Compound, Symmetry, Functional, Magnetic moment per formula unit [μB]
Tl2CaMn2Te4, C2/m, PBEsol, 0.00
CaY₅, "Cm, no. 8", LDA, 0.00
spinel cadmium selenochromite, -, OFR2, 6.00
Pb₂TeO₅, "C2/c, no. 15", r2SCAN+rVV10, 0.00